Simulation summary

Crystal  Symmetry  Functional  Result
Na3PSe4 (sodium tetraselenophosphate)  P-42_1c  r2SCAN  unit-cell volume (16 atoms) 392.2 Å³
AsSF  P21  r²SCAN+D3(BJ)  unit cell volume 116.6 Å³; number of atoms in the cell 6
Janus PtSSe  P3m1  PBE+D3(BJ)  unit cell volume (3 atoms) 55.00 Å³
HfZrNbN3  P3m1  SevenNet-0 (machine-learned potential)  unit cell volume 140.4 Å³; number of atoms in the cell 12
CoNiGe4  P4/mmm  PBEsol  unit-cell volume (6 atoms) 88.75 Å³; volume per atom 14.79 Å³
Sr2LaO3  C2/m  MACE-MPA-0 (machine-learned potential)  unit-cell volume (Z = 2) 217.3 Å³; volume per atom 18.11 Å³
AgGaCr2O8·2H2O  P-1  r2SCAN  unit cell volume 188.5 Å³; number of formula units Z 1
RbKTl2Cu4Te4  C2/m  r2SCAN  volume of the unit cell 693.1 Å³; number of formula units Z 2
MgSnSSe  C2/m  HISS  unit-cell volume 363.8 Å³; number of formula units Z 4
NbMo5Ir2  P-4m2  r2SCAN  unit cell volume 124.8 Å³; number of formula units Z 1
CsPbBr3 (cesium lead tribromide)  I4/mcm  SevenNet-0 (machine-learned potential)  volume of the conventional unit cell (Z = 4) 840.3 Å³
Y8FeSb3Te4  R-3m  SevenNet-l3i5 (machine-learned potential)  unit cell volume (hexagonal axes, Z = 3) 1424 Å³; volume per atom 29.67 Å³
AuFe2Zn  P4/mmm  optB88-vdW  cell volume V (4 atoms) 55.82 Å³
AlAg  P4/nmm  r2SCAN  unit cell volume (Z = 2) 66.03 Å³; volume per atom 16.51 Å³
Sc5Sn3  P63/mcm  r2SCAN  unit cell volume (16 atoms) 375.6 Å³
C10H8Cl2CuI2N2  P-1  rVV10  volume of the conventional unit cell (25 atoms) 334.5 Å³
V3IrRh2  C2/m  HSE06  volume of the unit cell (12 atoms) 159.6 Å³
Mg5Ru4In  P4/mmm  PBEsol  conventional cell volume (Z = 1) 161.5 Å³; volume per atom 16.15 Å³
PbSnTe2  R3m  r²SCAN+rVV10  volume of the unit cell (hexagonal axes, Z = 3) 409.9 Å³
La2Cr2O5  P42/m  r²SCAN+U  unit-cell volume (18 atoms) 251.6 Å³; volume per atom 13.98 Å³
SnPb3STe3  Pmm2  r2SCAN  cell volume (Z = 1) 263.0 Å³; volume per atom 32.88 Å³
Sc3InAlN5  R3m  PBEsol  volume of the conventional unit cell (hexagonal axes) 327.1 Å³; number of formula units Z 3
orthorhombic platinum monogermanide  -  LDA  unit cell volume 126.5 Å³; number of formula units Z 4
NiAg6Zn  P4/mmm  MACE-MPA-0 (machine-learned potential)  unit cell volume 133.5 Å³; number of formula units Z 1
La2Ir  R-3m  r2SCAN  unit cell volume (hexagonal axes) 295.8 Å³; number of atoms in the cell 9
LaTaN2O  Fmm2  HSE06  cell volume V 524.9 Å³; number of formula units Z 8
CdVO3  Cmcm  HSE06  conventional cell volume 322.3 Å³; number of atoms in the cell 20
Ag2SnGeCl6  R3  r2SCAN  cell volume V (hexagonal axes) 871.0 Å³; number of formula units Z 3; volume per atom 29.03 Å³
RuRhGaGe  F-43m  r2SCAN  cell volume (Z = 4) 218.3 Å³
Mg4SSe3  R3m  PBEsol  unit cell volume (hexagonal axes) 604.9 Å³; number of formula units Z 3; volume per atom 25.20 Å³
KGeAs  R3m  PBEsol  cell volume V (hexagonal axes) 241.3 Å³; number of atoms in the cell 9; volume per atom 26.81 Å³
Pb3Mg2S4Se  R3m  MACE-MPA-0+D3(BJ) (machine-learned potential)  conventional cell volume (hexagonal axes) 687.3 Å³; number of atoms in the cell 30; volume per atom 22.91 Å³